Simulation summary

| formula | symmetry | theory | result |
|---|---|---|---|
| Ga4Sc3AlO12 | P1 | PBEsol | unit-cell volume 225.2 Å³; number of formula units Z 1; volume per atom 11.26 Å³ |
| BaMg5P4 | P-3m1 | r²SCAN | cell volume V 221.9 Å³; number of atoms in the cell 10 |
| Mg2SnO4 | Pbam | rigid-ion Morse (force field) | unit cell volume 156.3 Å³; number of atoms in the cell 14 |
| VCu | Pm-3m | PBEsol | unit cell volume 24.84 Å³; number of formula units Z 1 |
| BaHf2SnS6 | Pmn21 | HSEsol | volume of the conventional unit cell 456.2 Å³; number of atoms in the cell 20 |
| Sr2Cu2HfSe5 | C2/m | HSE06 | unit cell volume (Z = 2) 474.4 Å³ |
| Cs3RbTeSSe4 | Cm | r²SCAN | cell volume (20 atoms) 774.2 Å³ |
| GaSnICl4 | C2/m | r²SCAN+rVV10 | volume of the conventional unit cell 949.2 Å³; number of atoms in the cell 28 |
| Hf2Ta3C5 | C2/m | r²SCAN | cell volume V 231.8 Å³; number of atoms in the cell 20; volume per atom 11.59 Å³ |
| ZrCo2Al | Fm-3m | PBEsol | cell volume V 215.5 Å³; number of formula units Z 4; volume per atom 13.47 Å³ |
| full-Heusler TiRu2Al | - | LDA | cell volume 213.8 Å³; number of atoms in the cell 16; volume per atom 13.36 Å³ |
| Al2CTe | R3m | PET-MAD-S 1.6 (machine-learned potential) | volume of the unit cell (hexagonal axes, 12 atoms) 230.7 Å³ |
| skutterudite BaRu4Sb12 | - | r²SCAN | volume of the unit cell 824.8 Å³; number of atoms in the cell 34 |
| RbBaTaS4 | Pnma | r²SCAN+rVV10 | volume of the unit cell 816.8 Å³; number of formula units Z 4 |
| K2PdPt2Se4 | Fmmm | r²SCAN | volume of the unit cell (36 atoms) 956.5 Å³ |
| FeMnCo2Ni8 | P-31m | MACE-MPA-0 (machine-learned potential) | conventional cell volume (Z = 1) 134.3 Å³; volume per atom 11.19 Å³ |